Within r2SCAN+rVV10, Mg2CdZnSe4 [I-42m] is found to have a crystallographic density Dx of 4.39 g/cm³, an energy above the convex hull of competing phases of 20 meV/atom and a cohesive energy (E_coh) of 3.29 eV per atom.
strontium rhodium gallium boride (SrRh2Ga2B) [#123] was studied in r2SCAN meta-GGA, where its crystallographic density Dx equals 7.30 g/cm³.